Simulation summary

Ca2Mg2GeSi (#99) by DFT (r2SCAN) -> 298 K rms displacement ⟨u_c²⟩^(1/2) of silicon atoms 0.093 Å, root-mean-square displacement of silicon perpendicular to the c axis at 298 K 0.092 Å
YB5O9 (#14) by DFT (r2SCAN) -> mean atomic volume 9.2 Å^3/atom
Ruddlesden–Popper Sr3V2O7, pressurized to 1.5 GPa by DFT (r2SCAN) -> near-Fermi-level density of states (DOS, window half-width ≈ 0.4 eV) 0.329 states/eV per atom, spin polarization ratio near the Fermi energy 91.51 %, largest on-site spin moment 1.005 Bohr magnetons
ZnInGaO4 (Cmcm), F on O's site, site 8f at 0 0.24 0.51, in the growth that favours it most by r²SCAN with HSE06 band edges -> defect formation energy ΔHD,q (q = +1, EF = EV) -2.24 eV, defect formation energy ΔHD,q (q = 0, EF = EV) 0.48 eV
Rb2TiHF7 (P21/m) by DFT (r2SCAN) -> principal component of the electric field gradient at the titanium site 1.83 ×10²¹ V/m², quadrupole asymmetry parameter for titanium 0.13, abs(CQ) for Ti 10.9 MHz, highest nuclear quadrupole resonance frequency of titanium 2.34 MHz, principal component of the electric field gradient at the hydrogen site 3.07 ×10²¹ V/m², quadrupole asymmetry parameter for hydrogen 0.01
Rb2(PF6)F2 (C2/m) by hybrid DFT (HSE06) -> maximum absolute site-projected moment within F spheres 0.48 Bohr magnetons
a-Se62Ge38 by r²SCAN+rVV10 (remark: a learned potential made the glass; this method failed its lab check; its conductivities tend to be low) -> 100 K thermal conductivity by the Allen-Feldman (AF) method 0.154 W/(m K), 150 K thermal conductivity by the Allen-Feldman (AF) method 0.166 W/(m K), 200 K thermal conductivity by the Allen-Feldman (AF) method 0.171 W/(m K), 250 K thermal conductivity by the Allen-Feldman (AF) method 0.174 W/(m K), 400 K thermal conductivity by the Allen-Feldman (AF) method 0.177 W/(m K), 500 K thermal conductivity by the Allen-Feldman (AF) method 0.178 W/(m K)
Ta2NbTe6 (#12) by r²SCAN+rVV10 -> principal component of the electric field gradient at the tantalum site -13.7 ×10²¹ V/m², quadrupole asymmetry parameter for tantalum 0.94, abs(CQ) for Ta 1050 MHz, highest nuclear quadrupole resonance frequency of tantalum 204 MHz, principal component of the electric field gradient at the niobium site -5.35 ×10²¹ V/m², quadrupole asymmetry parameter for niobium 0.83
F-43m CuBr(110) on Pm-3m PbTiO3(110) by r²SCAN+rVV10 with HSE06 band edges -> valence-band edge of CuBr above that of PbTiO3 1.39 eV, conduction-band edge of CuBr above that of PbTiO3 0.871 eV
CsBe4P3 (#123) by mBEEF -> heat of formation -0.46 eV atom⁻¹
ZnAl2Se2S2 (#5) by r²SCAN+rVV10 -> mean atomic volume 22.1 Å^3/atom
TiCuZn6 (#38) by DFT (r2SCAN) -> 3d-projected electron count per Ti site in the occupied bands 3.5, occupied Ti 3d band center relative to the Fermi level -1.47 eV, 3d-projected electron count per Cu site in the occupied bands 9.8, occupied Cu 3d band center relative to the Fermi level -3.16 eV, 3d-projected electron count per Zn site in the occupied bands 10, occupied Zn 3d band center relative to the Fermi level -7.72 eV
rhombohedral La2NiMnO6 (#148) by r²SCAN+U -> 298 K rms displacement ⟨u_c²⟩^(1/2) of lanthanum atoms 0.073 Å, root-mean-square displacement of lanthanum perpendicular to the c axis at 298 K 0.072 Å, 298 K rms displacement ⟨u_c²⟩^(1/2) of nickel atoms 0.059 Å, root-mean-square displacement of nickel perpendicular to the c axis at 298 K 0.060 Å, 298 K rms displacement ⟨u_c²⟩^(1/2) of manganese atoms 0.054 Å, root-mean-square displacement of manganese perpendicular to the c axis at 298 K 0.054 Å
Sc3GeSe2 (Immm), +3% uniaxial strain along [100] by HSE12 -> calculated Eg 0.00 eV
Zr4MnCu (P4/mcc) by DFT (r2SCAN) -> DOS at EF 1.18 per eV per atom
Y4InGa12 (Im-3m) by DFT (r2SCAN) -> elastic stiffness C11 90.3 GPa, elastic stiffness C12 64.3 GPa, elastic stiffness C44 33.7 GPa
CaCu2Si2 (#139) by r²SCAN + spin-orbit coupling (remark: The undoped crystal's own electrons and holes change the coefficient by 10 μV/K or more up to 10²¹ per cm³ at 300 K, up to 10²¹ at 600 K and up to 10²¹ at 900 K, and the second set's often at heavier doping and lower temperature too. Those values hang on the overlap, and on giving electrons and holes the same relaxation time. r2SCAN can close a real gap) -> intrinsic S at 300 K 1 uV/K, intrinsic S at 600 K 3 uV/K, intrinsic S at 900 K 4 uV/K
a-Si0.2B0.29N0.21H0.3 (1.978 g/cc) by r²SCAN+rVV10 (remark: a learned potential made the glass) -> harmonic cV at 500 K 1.38 J g⁻¹ K⁻¹, harmonic cV at 600 K 1.51 J g⁻¹ K⁻¹
MnNi2Rh (#119) by DFT (r2SCAN) -> ρλ along the worst axis 11.5 ×10⁻¹⁶ Ω m²
V3In2Sn5 (#12) by DFT (r2SCAN) -> magnetization M 0.00 μB/atom
TaNi3 (#11) by DFT (r2SCAN) -> avg. Bader charge (Ta) 1.35 e, avg. Bader charge (Ni) -0.45 e
Fd-3m LaPt2(111) on Pmn21 Te2SO7(110) by r²SCAN+rVV10 -> shortest interatomic distance across the interface 2.08 Å, interfacial dipole energy -1.87 eV
MgZnTh2N4 (Pmm2) by DFT-PBEsol -> directionally averaged hole effective mass (harmonic mean) 1.342 m0, modulus of rigidity (Hill average) 51.51 GPa, Hill Young's modulus EH 133.6 GPa, highest zone-center phonon frequency of the computed cell 580.5 cm-1, mixing energy relative to MgThN2 and ZnThN2 in the Pmmn structure -8.238 meV atom⁻¹, Hill-averaged Poisson ratio 0.297
Hf2Fe3Ge (#166) by DFT (r2SCAN) -> Hf 5d partial density of states at the Fermi level per eV per Hf atom 0.42, Fe 3d partial density of states at the Fermi level per eV per Fe atom 0.36, Ge 4s partial density of states at the Fermi level per eV per Ge atom 0.013, Ge 4p partial density of states at the Fermi level per eV per Ge atom 0.14